DFT results

At the r²SCAN level, Ta6Mo (space group C2/m) shows a smallest principal plasma frequency of 5.15 eV, a maximum directional plasma frequency ωp,max of 7.60 eV, a plasma frequency for light polarized along a of 5.30 eV, an ωp,b of 7.60 eV, an unscreened plasma frequency along c of 6.02 eV and a root mean square Fermi velocity of 5.08 10⁵ m/s.